First-principles data

At the GGA-PBEsol level, VWSi2C4 [P3m1, No. 156] shows a softest optical mode frequency at q = 0 (negative if unstable) of 89.02 cm⁻¹. According to GGA-PBEsol, Nb3CrAl2Si2 [P3m1, No. 156] has a softest optical mode frequency at q = 0 (negative if unstable) of 104.3 cm⁻¹. At the PBEsol+U level, BaZrV2O8 [P-3m1, No. 164] shows a softest optical mode frequency at q = 0 (negative if unstable) of -29.67 cm⁻¹, a relative permittivity εr (electronic contribution, averaged over directions) of 3.995, a polarization-averaged long-wavelength refractive index of 1.999 and a refractive index difference ne − no of -0.084. At the GGA-PBEsol level, Sn2Pb3Se2Te3 [R3m, No. 160] (under uniaxial strain of -2.4% in the [1-100] direction) shows a softest optical mode frequency at q = 0 (negative if unstable) of 33.87 cm⁻¹. At the MACE-MPA-0 (machine-learned potential) level, MgZrGa2 [P4/mmm, No. 123] shows a softest optical mode frequency at q = 0 (negative if unstable) of 110.5 cm⁻¹. At the GGA-PBEsol level, LiCuF2 [R-3m] shows a softest optical mode frequency at q = 0 (negative if unstable) of 143.0 cm⁻¹, a κl,avg (300 K) of 8.175 W m-1 K-1, a κL perpendicular to c at 300 K of 5.650 W m-1 K-1, a lattice thermal conductivity parallel to c (300 K) of 13.22 W m-1 K-1 and a direction-averaged lattice contribution to the thermal conductivity at 300 K with every element isotopically pure of 8.210 W m-1 K-1. At the SevenNet-0 (machine-learned potential) level, In3AlSe6 [R3, No. 146] ((0001) plane strained biaxially by -1.5%) shows a softest optical mode frequency at q = 0 (negative if unstable) of 25.77 cm⁻¹. At the GGA-PBEsol level, HfZrO4 [Pc] (+1% biaxial strain in the (001) plane) shows a softest optical mode frequency at q = 0 (negative if unstable) of 120.9 cm⁻¹, a relative permittivity εr (electronic contribution, averaged over directions) of 5.331 and a polarization-averaged long-wavelength refractive index of 2.309.